Compound & Symmetry & Case & Functional & Remark & Result & measured \\
\hline
akimotoite (MgSiO$_3$) & R-3 & - & GW (G0W0 from r²SCAN) & - & theoretical band-gap energy 9.70 eV & MgSiO3 (enstatite, Pbca): band gap = 8.8 eV (300 K, normal-incidence specular reflectance) \\
Bi$_6$SeO$_{12}$ & R-3 & Bi self-interstitial (Bi$_{i}$) & r²SCAN with HSE06 band edges & further charges may be stable & E(5+/3+) - E$_{VBM}$ 0.66 eV; E$_{CBM}$ - E(5+/3+) 2.37 eV; E(3+/2+) - E$_{VBM}$ 0.87 eV; E$_{CBM}$ - E(3+/2+) 2.16 eV; E(2+/+) - E$_{VBM}$ 0.97 eV; E$_{CBM}$ - E(2+/+) 2.06 eV & - \\